Simulation summary

Calculations on InAs [Pa-3] with RPBE yield a volume of the conventional unit cell of 444.0 Å³ and a number of formula units Z of 8.
Calculations on TiNdGe [P4/nmm, no. 129] with DFT (r2SCAN) yield a cell volume V of 136.1 Å³ and a number of atoms in the cell of 6.
Calculations on NaAgCO3 [P63/mmc] with DFT (r2SCAN) yield a volume of the unit cell (Z = 2) of 146.2 Å³.
Calculations on GeSiO4 [Cmmm] with DFT (PBEsol) yield a conventional cell volume of 103.5 Å³ and a number of formula units Z of 2.